Computed values

BL CoNiSe$_{4}$ / r2SCAN+rVV10 (remark: this method failed a lab check: work of separation) / energy per unit area required to separate the layers 0.653 J/m^2
MoO$_{3}$ in Pc / r2SCAN+rVV10 (remark: elastically unstable) / C$_{11}$ 54.9 GPa / C$_{12}$ -10.7 GPa / C$_{13}$ 41.2 GPa / C$_{22}$ 113 GPa / C$_{23}$ 55.0 GPa / C$_{33}$ 194 GPa